crystal; space group; case; functional; remark; result; measured
ordered SnSe0.5S0.5; P2_1/m, #11; temperature: 600, bands: hse06, carriers: holes, doping: 19; strained cells' levels (r²SCAN, without spin-orbit coupling); -; DP constant for holes 3.9 eV; -
PbCdAsSb; Cm, #8; -; vdW-DF3-opt1; -; density of states within about 0.4 eV of the Fermi energy 0.196 states/eV per atom; -
IrRhSr2O6; C2/m, #12; (310) facet, Sr-terminated, with O beneath; r2SCAN; -; surface energy γ 1.1 J m⁻²; -
C5H10N10O2; P-1, #2; -; r²SCAN+rVV10; -; "nitrogen 2p occupation number per atom 3.1; occupied N 2p band centre relative to the VBM -4.63 eV"; -
C11H8BrN3O; P-1, #2; -; r²SCAN+rVV10; -; "V_zz(O) -15.7 ×10²¹ V/m²; electric field gradient asymmetry η at the oxygen nucleus 0.13; magnitude of the O quadrupole coupling constant 9.73 MHz; highest pure quadrupole resonance frequency of oxygen 2.91 MHz; V_zz(Br) 73.5 ×10²¹ V/m²; electric field gradient asymmetry η at the bromine nucleus 0.07"; -
orthorhombic SnMgN2; -; Co-on-Sn substitution; r²SCAN with HSE06 band edges; -; "number of singly occupied orbitals in the +2 charge state 1; number of singly occupied orbitals in the +1 charge state 0.00; number of singly occupied orbitals in the 0 charge state 5; number of singly occupied orbitals in the -1 charge state 4"; -
cubic TaScPb2O6; Fm-3m, #225; -; r2SCAN; has imaginary modes; "electronic part of the relative permittivity (ε_el) 6.17; refractive index 2.48; optical anisotropy Δn 0.000; sub-bandgap reflectance 0.181; electronic part of the polarisability (α_el) 20.3 Å³ per formula unit; wavenumber of the highest-lying longitudinal polar phonon 698 cm^-1"; TaScPb2O6 (perovskite): refractive index = 2.443 (single crystal, at 700 nm, prism critical angle)
Sr2MgIr2Ga; Ibam; -; r2SCAN; -; "interband imaginary permittivity ε″ at 0.5 eV 56; interband imaginary permittivity ε″ at 0.75 eV 42; interband imaginary permittivity ε″ at 1 eV 26; interband imaginary permittivity ε″ at 1.25 eV 20; interband imaginary permittivity ε″ at 1.5 eV 21; interband imaginary permittivity ε″ at 2 eV 22"; -